How well do first-principles methods describe Pu (Fddd)?

Density: calculated: DFT (r2SCAN) 23.45 g/cm³ | experiment: 17.14 g/cm³ (γ, face-centered orthorhombic); 17.19 g/cm³ (γ, orthorhombic, phase stable 475-590 K)
Band gap: calculated: DFT-PBEsol 0.00 eV; revTPSS 0.00 eV; DFT (r2SCAN) 0.00 eV; MS-B86bl 0.00 eV; DFT (LDA) 0.00 eV; r²SCAN+SOC 0.00 eV; v2-sregTM 0.00 eV; optB86b-vdW 0.00 eV; hybrid DFT (HSE06) 0.00 eV; TM 0.00 eV; TASK 0.00 eV | experiment: 0 eV (γ, orthorhombic, metallic, no gap)